{"compound": "orthorhombic Ag1 Pt1 Sr3", "space_group": "Cmmm", "method": "r2SCAN meta-GGA", "energy of formation [eV per atom]": -0.4}
{"compound": "tetragonal Cr1 Mn1 Ni2", "space_group": "I4/mmm", "method": "r2SCAN meta-GGA", "colour CIELAB (L*)": 85, "colour CIELAB (a*)": 0.00, "colour CIELAB (b*)": 1, "colour CIELAB (C*)": 1}